Computed values

Calculations on Sm on Au's site in Sm3Au3Bi4 (space group I-43d) with r2SCAN+rVV10 with HSE06 band edges yield an emission linewidth at 300 K for electron capture by the +2 charge state of 0.17 eV. With r²SCAN, we obtain for LaFeCo3B (space group P6/mmm, no. 191) a R at λ = 450 nm of 55 %, a R at λ = 550 nm of 57 %, a R at λ = 633 nm of 54 % and a R at λ = 650 nm of 54 %. With r2SCAN+rVV10 with HSE06 band edges, we obtain for a Ni dopant on a Zr site (Ni_Zr) in 1T-zirconium disulphide (space group P-3m1, no. 164) (growth conditions giving the lowest defect formation energy) (remark: further charges may be stable) a formation energy with the Fermi level at midgap of 1.87 eV. Calculations on HgAsP (space group P-1, no. 2) with r2SCAN+rVV10 yield a modulus of elasticity in shear of 11.8 GPa, a Young's modulus (Y) of 31.4 GPa, a ν of 0.33, a D_calc of 7.49 g/cm3, a B of 26.2 GPa and a universal elastic anisotropy index of 9.0. Calculations on Na2LiP (space group P63/mmc, no. 194) with r²SCAN yield a P 3p electron count per atom (filled states) of 4.8 and a centre of gravity of the occupied P 3p states with respect to the top of the valence band of -1.05 eV. Calculations on Ga2SeS2 (space group Cc, no. 9) with r2SCAN with spin–orbit coupling yield a magnitude of the valence-band spin splitting of 6 meV, a valence-band spin-splitting constant of 0.15 eV Å, a conduction-electron spin splitting of 0.00 meV and a conduction-band spin-splitting constant α of 0.13 eV Å. With r2SCAN with spin–orbit coupling, we obtain for n-type carriers in BeZnSn2As4 (space group I-42m, no. 121) (remark: The undoped crystal's own electrons and holes change the coefficient by 10 μV/K or more up to 10¹⁸ per cm³ at 600 K and up to 10¹⁹ at 900 K, and the second set's often at heavier doping and lower temperature too. Those values hang on the gap, and on giving electrons and holes the same relaxation time. r2SCAN usually makes a gap too narrow. HSE06 gives these bands a gap of 0.73 eV) a Seebeck coefficient α for a doping density of 1e+18/cm³ at 600 K of -368 μV K⁻¹, a Seebeck coefficient α for a doping density of 1e+19/cm³ at 600 K of -219 μV K⁻¹ and a Seebeck coefficient α for a doping density of 1e+20/cm³ at 600 K of -92 μV K⁻¹. With r²SCAN, we obtain for Ti5Al11 (space group P4mm, no. 99) a volume per atom of 15.7 Å^3/atom. With r2SCAN+rVV10, we obtain for Cs2ZrIBr5 (space group I4mm, no. 107) a bulk/shear modulus ratio of 1.82, a speed of longitudinal sound waves of 2.38 km s⁻¹, a sound velocity v_T (shear mode) of 1.34 km s⁻¹, a Debye sound velocity v_D of 1.49 km s⁻¹, a Debye temperature of 134 K and a minimum phonon thermal conductivity of 0.26 W/m·K. With HSE06, we obtain for BiGeSbO5 (space group Cc, no. 9) a computed minimum direct energy gap of 4.02 eV. Calculations on CsV3Br12 (space group R3c, no. 161) with r2SCAN+U+rVV10 yield a site-projected magnetic moment of V of 1.32 μB. With HSE06, we obtain for Ag2NaInI4 (space group P2/m, no. 10) a computed bandgap of 1.99 eV. With r²SCAN, we obtain for ZrRu4Zn2Ge (space group P4/mmm) a Ge 4s electron count per atom (filled states) of 1.3, a centroid of the occupied Ge 4s PDOS (E_F = 0) of -9.56 eV, a Ge 4p electron count per atom (filled states) of 2.9 and a centroid of the occupied Ge 4p PDOS (E_F = 0) of -4.10 eV. With r2SCAN with HSE06 band edges, we obtain for a N dopant on an O site (N_O) in trigonal diyttrium dioxide sulfide (remark: further charges may be stable) a number of unpaired electrons in the +2 charge state of 1, a number of unpaired electrons in the 0 charge state of 1 and a number of unpaired electrons in the -1 charge state of 0.00. Calculations on Ta2NbMo3 (space group I4/mmm, no. 139) (biaxial ε_∥ = -1.5%, (001) plane) with mTASK yield a DOS near E_F (about ±0.4 eV) of 0.634 states/eV per atom. With r²SCAN, we obtain for WPd2Pt3 (space group Cmmm) a CIELAB lightness of 85, an a* value of -2, a b* value of 0.00 and a CIELAB chroma C* of 2. Calculations on a vacant Sb site (Va_Sb) in InSbS3 (space group Pnma, no. 62) with r2SCAN+rVV10 with HSE06 band edges (remark: further charges may be stable) yield an E(+/3+) - E_VBM of 0.46 eV, an E_CBM - E(+/3+) of 1.68 eV, an E(-/+) - E_VBM of 1.06 eV, an E_CBM - E(-/+) of 1.07 eV, an E(3-/-) - E_VBM of 1.16 eV and an E_CBM - E(3-/-) of 0.98 eV. With r²SCAN, we obtain for Pd2AgGe4 (space group R-3m) a resistivity–mean free path product along the worst axis of 18.6 ×10⁻¹⁶ Ω m². With r2SCAN+rVV10 shifted to the HSE06 gap, we obtain for Ca2TeI2 (space group P-3m1, no. 164) an index of refraction at 589 nm for light polarized perpendicular to the c-axis of 2.21 and an index of refraction along c at a wavelength of 589 nm of 2.17. Calculations on beryllium monoxide (BeO) (space group P42/mnm, no. 136) with r2SCAN with spin–orbit coupling yield a magnitude of the valence-band spin splitting of 0.00 meV, a valence-band spin-splitting constant of 0.00 eV Å, a conduction-electron spin splitting of 0.00 meV and a conduction-band spin-splitting constant α of 0.00 eV Å. With r²SCAN, we obtain for Ti2GeC (space group R-3m, no. 166) a mean Bader charge on titanium atoms of 1.54 e, a mean Bader charge on germanium atoms of -1.03 e and a mean Bader charge on carbon atoms of -2.05 e. Calculations on TaV2W3 (space group P4/mmm, no. 123) with r²SCAN yield a DOS near E_F (about ±0.4 eV) of 0.805 states/eV per atom. Calculations on Sr4PtN (space group C2/c, no. 15) with r²SCAN yield a CIELAB lightness of 61, an a* value of 1, a b* value of 4 and a CIELAB chroma C* of 4. With r²SCAN, we obtain for ScTiAu4 (space group P4/mmm, no. 123) a volume per atom of 17.6 Å^3/atom.